Computed values

* NaScSeS (R3m): r2SCAN shifted to the HSE06 gap computed blueshift of the absorption onset from the bandgap 0.88 eV, direct absorption onset at α = 10 μm⁻¹ 3.31 eV, α at 589 nm (direct transitions only) 0.00 per μm, ideal solar conversion efficiency of a 0.5 micron thick PV cell without phonon-assisted absorption 1.8 %
* amorphous IGTO (Sn:Ga:In = 53:25:22): r2SCAN+rVV10 (remark: a learned potential made the glass) volumetric mass density 6.36 g/cm3